First-principles data

[DFT-r2SCAN] SnZnPdIr in I-4m2: enthalpy of formation = -0.31 eV/atom
[DFT-r2SCAN] NaMgP in P4/nmm: orientation-averaged phonon thermal conductivity at 300 K = 2.618 W/(m·K), κ_L (⊥ c, 300 K) = 2.989 W/(m·K), c-axis phonon thermal conductivity κ_ph at T = 300 K = 1.875 W/(m·K), average κ_L at 300 K (isotopically pure) = 2.650 W/(m·K)